Simulation summary

We ran DFT-r2SCAN on monoclinic Al₄Ga₃Ta₂ (space group No. 12) and found that its resistivity times mean free path along worst axis is 29.1 ×10⁻¹⁶ Ω m².

We ran DFT-r2SCAN on tetragonal PtRhNi₂ (space group No. 139) and found that its resistivity times mean free path along worst axis is 6.16 ×10⁻¹⁶ Ω m² and its spin polarisation of current is 8 %.

We ran DFT-r2SCAN on orthorhombic Rh₃B (space group No. 44) and found that its resistivity times mean free path along worst axis is 10.4 ×10⁻¹⁶ Ω m² and its spin polarisation of current is 1 %.

We ran DFT-r2SCAN on tetragonal NiSrAs (space group No. 109) and found that its resistivity times mean free path along worst axis is 22.8 ×10⁻¹⁶ Ω m².

When tetragonal Ag₄LaBa₃ (space group No. 123) is calculated with DFT-r2SCAN, the resistivity times mean free path along worst axis is 19.0 ×10⁻¹⁶ Ω m².

When monoclinic Ir₂Co₃ (space group No. 13) is calculated with DFT-r2SCAN, the resistivity times mean free path along worst axis is 20.1 ×10⁻¹⁶ Ω m² and the spin polarisation of current is 30 %.

We ran DFT-r2SCAN on tetragonal Zn₃CuPt₄La₂ (space group No. 115) and found that its resistivity times mean free path along worst axis is 24.0 ×10⁻¹⁶ Ω m².

When tetragonal AuIrSr₂C (space group No. 123) is calculated with DFT-r2SCAN, the resistivity times mean free path along worst axis is 62.0 ×10⁻¹⁶ Ω m².

We ran DFT-r2SCAN on tetragonal Cu₂Pd₉Mg (space group No. 123) and found that its resistivity times mean free path along worst axis is 9.10 ×10⁻¹⁶ Ω m².

When hexagonal Pd₂Ni₁₂Ge₇ (space group No. 174) is calculated with DFT-r2SCAN, the resistivity times mean free path along worst axis is 21.0 ×10⁻¹⁶ Ω m².

We ran DFT-r2SCAN on Zr3Co (space group Pnma) and found that its resistivity times mean free path along worst axis is 22.2 ×10⁻¹⁶ Ω m².

We ran DFT-r2SCAN on monoclinic ordered TiGe₀.₇₅Si₀.₂₅ (space group No. 11) and found that its resistivity times mean free path along worst axis is 43.2 ×10⁻¹⁶ Ω m².

We ran DFT-r2SCAN on tetragonal ZnFeMn₂N (space group No. 123) and found that its resistivity times mean free path along worst axis is 50.8 ×10⁻¹⁶ Ω m².

When orthorhombic Al₂Au₃Cu₂ (space group No. 71) is calculated with DFT-r2SCAN, the resistivity times mean free path along worst axis is 15.5 ×10⁻¹⁶ Ω m².

We ran DFT-r2SCAN on monoclinic PtRh₆Co (space group No. 12) and found that its resistivity times mean free path along worst axis is 10.5 ×10⁻¹⁶ Ω m².

When orthorhombic Ga₂MnSc₈ (space group No. 71) is calculated with DFT-r2SCAN, the resistivity times mean free path along worst axis is 110 ×10⁻¹⁶ Ω m².

We ran DFT-r2SCAN on Fe2AuAl (space group P4mm) and found that its resistivity times mean free path along worst axis is 16.3 ×10⁻¹⁶ Ω m² and its spin polarisation of current is 58 %.

We ran r2SCAN+rVV10 on tetragonal ordered Ca₄As₂.₅P₀.₅ (space group No. 82) and found that its resistivity times mean free path along worst axis is 32.9 ×10⁻¹⁶ Ω m².

We ran DFT-r2SCAN on PtCu6Au (space group P4/mmm) and found that its resistivity times mean free path along worst axis is 12.1 ×10⁻¹⁶ Ω m².

We ran DFT-r2SCAN on triclinic Al₂Ag₅ (space group No. 2) and found that its resistivity times mean free path along worst axis is 11.3 ×10⁻¹⁶ Ω m².

We ran DFT-r2SCAN on tetragonal Pd₂Nb (space group No. 139) and found that its resistivity times mean free path along worst axis is 14.1 ×10⁻¹⁶ Ω m².

We ran DFT-r2SCAN on TiRuP (space group P-62m) and found that its resistivity times mean free path along worst axis is 29.3 ×10⁻¹⁶ Ω m².

When tetragonal Zr₂Mg₄Sc (space group No. 139) is calculated with DFT-r2SCAN, the resistivity times mean free path along worst axis is 28.9 ×10⁻¹⁶ Ω m² and the spin polarisation of current is -2 %.

When monoclinic Ir₃Ru₂Ni (space group No. 12) is calculated with DFT-r2SCAN, the resistivity times mean free path along worst axis is 7.74 ×10⁻¹⁶ Ω m².

When trigonal ordered Ba₀.₅Sr₀.₅PtGa (space group No. 164) is calculated with DFT-r2SCAN, the resistivity times mean free path along worst axis is 34.5 ×10⁻¹⁶ Ω m².

When CrAl2 (space group Pnma) is calculated with DFT-r2SCAN, the resistivity times mean free path along worst axis is 40.6 ×10⁻¹⁶ Ω m².

We ran DFT-r2SCAN on monoclinic Mn₇Zr₆ (space group No. 12) and found that its resistivity times mean free path along worst axis is 27.1 ×10⁻¹⁶ Ω m² and its spin polarisation of current is 3 %.

When Fe2PdPt (space group Cmmm) is calculated with DFT-r2SCAN, the resistivity times mean free path along worst axis is 10.8 ×10⁻¹⁶ Ω m² and the spin polarisation of current is 41 %.

When tetragonal AlIn₂Ti₃ (space group No. 123) is calculated with DFT-r2SCAN, the resistivity times mean free path along worst axis is 111 ×10⁻¹⁶ Ω m².

When tetragonal In₃ZnMg₄Ba₂ (space group No. 115) is calculated with DFT-r2SCAN, the resistivity times mean free path along worst axis is 23.5 ×10⁻¹⁶ Ω m².

We ran DFT-r2SCAN on Mg3Ti2TaN6 (space group C2/m) and found that its resistivity times mean free path along worst axis is 31.6 ×10⁻¹⁶ Ω m².

When orthorhombic BiSc₃Sb₂ (space group No. 71) is calculated with r2SCAN+rVV10, the resistivity times mean free path along worst axis is 50.2 ×10⁻¹⁶ Ω m².